r2SCAN+rVV10 with HSE06 band edges predicts that Fm-3m LiF(100) on R-3m LiCoO2(0001), fit 2 has a VBM of LiF relative to LiCoO2 of -3.65 eV and a CBM of LiF relative to LiCoO2 of 3.94 eV. As measured, the interface of LiF with LiCoO2 has a valence band offset of 4.5 eV (LiCoO2's edge is the higher, film).